We ran DFT-PBE on galena (PbS) (Fm-3m) and found that its volume of the conventional unit cell is 216.9 Å³ and its number of formula units Z is 4. When sylvite (KCl) is calculated with DFT-PBEsol, the cell volume (8 atoms) is 244.0 Å³ and the volume per atom is 30.50 Å³. When LiIrIn2 (Fm-3m) is calculated with PET-OMat-S (machine-learned potential), the unit cell volume (Z = 4) is 280.3 Å³. We ran DFT-r2SCAN on GdCu2Al3 (P6/mmm) and found that its unit-cell volume (6 atoms) is 99.38 Å³ and its volume per atom is 16.56 Å³. When B2 NiAl (Pm-3m) is calculated with EAM (force field), the volume of the unit cell is 22.71 Å³ and the number of atoms in the cell is 2. We ran DFT-r2SCAN on Ti2Y2LiO5S2 (Immm) and found that its unit cell volume is 335.0 Å³ and its number of atoms in the cell is 24. We ran DFT-r2SCAN on CoPa2P2 (P6_3/mmc) and found that its unit cell volume (10 atoms) is 186.1 Å³ and its volume per atom is 18.61 Å³. We ran rigid-ion Morse (force field) on Sr2ZrTiO6 (P4/m) and found that its cell volume is 131.5 Å³ and its number of formula units Z is 1. When Ni2CoCrB4 (Pm) is calculated with DFT-PBE, the volume of the unit cell is 64.79 Å³ and the number of formula units Z is 1. When PbTa2O6 (P4/mmm) is calculated with DFT-HSE06, the volume of the unit cell is 124.1 Å³ and the number of atoms in the cell is 9. We ran r²SCAN+D4 on AgLi2AsS4 (I-42m) and found that its cell volume V is 327.7 Å³ and its number of formula units Z is 2. When AlZr2C MAX phase (P6_3/mmc) is calculated with DFT-PBEsol, the conventional cell volume (8 atoms) is 136.2 Å³.